First-principles data

| Formula | Symmetry | Theory | Remark | Result |
|---|---|---|---|---|
| intermetallic Fe₄Co | No. 69 | SevenNet-l3i5 (machine-learned potential) | - | volume of the conventional unit cell 227.9 Å³; number of atoms in the cell 20 |
| MnFeGa4O8 | F-43m | PET-OMat-S (machine-learned potential) | not the ground state | cell volume 627.1 Å³; number of atoms in the cell 56 |
| Pb₄SO₇ | No. 146 | SevenNet-0 (machine-learned potential) | - | volume of the conventional unit cell (hexagonal axes) 556.3 Å³; number of formula units Z 3 |
| LuScSe2 | R-3m | PET-MAD-S 1.6 (machine-learned potential) | - | unit cell volume (hexagonal axes) 255.3 Å³; number of atoms in the cell 12 |
| scandium gallium aluminum nitride ScGaAl₂N₄ | No. 25 | DFT (r2SCAN) | - | volume of the conventional unit cell (8 atoms) 92.81 Å³; volume per atom 11.60 Å³ |
| Pd4TeSe7 | P3m1 | DFT-PBEsol | - | unit cell volume 237.9 Å³; number of atoms in the cell 12 |
| palladium platinum sulfide PdPtS₄ | No. 29 | DFT (r2SCAN) | - | volume of the unit cell (24 atoms) 410.4 Å³ |
| V₂CSb | No. 194 | DFT (r2SCAN) | - | cell volume (8 atoms) 109.0 Å³; volume per atom 13.63 Å³ |
| Cd10S2Te3Se5 | Pm | PET-OMat-S (machine-learned potential) | - | unit cell volume 619.2 Å³; number of formula units Z 1 |
| iron nickel boride FeNiB₂ | No. 119 | DFT-PBE | - | volume of the unit cell (16 atoms) 128.5 Å³ |
| SbO(PO4) | C2/c | r²SCAN+rVV10 | - | volume of the conventional unit cell 344.1 Å³; number of atoms in the cell 28 |
| CaInICl₂ | No. 36 | vdW-DF-cx | - | cell volume V (20 atoms) 625.9 Å³; volume per atom 31.29 Å³ |
| intermetallic TaWMo₂ | No. 10 | EAM (force field) | - | conventional cell volume 64.90 Å³; number of formula units Z 1 |
| InGaS2 | I4/mcm | DFT (r2SCAN) | - | volume of the conventional unit cell 367.7 Å³; number of atoms in the cell 16 |
| intermetallic TaAu₅ | No. 65 | SG4 | - | unit cell volume (12 atoms) 204.4 Å³; volume per atom 17.04 Å³ |
| MnB4O7 | R-3 | r²SCAN+U | - | conventional cell volume (hexagonal axes, Z = 3) 341.3 Å³ |
| A15 Ta₃Sn | - | DFT (r2SCAN) | - | conventional cell volume 148.3 Å³; number of formula units Z 2 |
| ReTe₂ (rhenium ditelluride) | No. 205 | DFT-PBEsol | - | volume of the conventional unit cell (Z = 4) 271.8 Å³ |
| rhodium germanide Rh₂Ge | No. 225 | DFT (r2SCAN) | - | unit cell volume (Z = 4) 186.5 Å³ |
| Ac₂SiBr₂ | No. 164 | r²SCAN+rVV10 | - | unit-cell volume (Z = 1) 180.3 Å³ |
| NiMoO4 | Cmcm | DFT (r2SCAN) | - | unit cell volume (24 atoms) 299.9 Å³ |
| ZnGeN2 | R3m | SevenNet-l3i5+D3(BJ) (machine-learned potential) | - | unit cell volume (hexagonal axes) 139.8 Å³; number of formula units Z 3; volume per atom 11.65 Å³ |
| tin tungsten oxide Sn₃WO₆ | No. 15 | r²SCAN+rVV10 | - | unit cell volume (80 atoms) 1299 Å³; volume per atom 16.24 Å³ |
| Ge₃Si₇ | No. 160 | Tersoff (force field) | - | volume of the unit cell (hexagonal axes) 623.0 Å³; number of formula units Z 3 |
| intermetallic Ca₂Ir | No. 140 | DFT (r2SCAN) | - | unit cell volume 301.8 Å³; number of formula units Z 4; volume per atom 25.15 Å³ |
| KHF₂ (potassium bifluoride) | No. 140 | PET-OMat-S+D3(BJ) (machine-learned potential) | - | unit cell volume 218.2 Å³; number of atoms in the cell 16 |
| intermetallic Sr₂Sn | No. 225 | hybrid DFT (HSE06) | - | volume of the conventional unit cell (12 atoms) 514.9 Å³ |
| Zr2Cu2Ga3 | Cmcm | r²SCAN+rVV10 | - | unit cell volume (28 atoms) 452.5 Å³ |
| FeRu4In5 | P4/mmm | MS-PBEl | - | volume of the unit cell (10 atoms) 164.4 Å³ |
| iron tantalum vanadium oxide Fe₂TaVO₈ | No. 38 | PET-OMat-S (machine-learned potential) | - | volume of the conventional unit cell (Z = 2) 311.0 Å³ |
| V2CrMo2 | I4mm | DFT-PBEsol | - | cell volume V 134.6 Å³; number of atoms in the cell 10 |
| tantalum vanadium nitride Ta₃V₃N₄ | No. 99 | DFT-PBE | - | conventional cell volume 110.8 Å³; number of formula units Z 1; volume per atom 11.08 Å³ |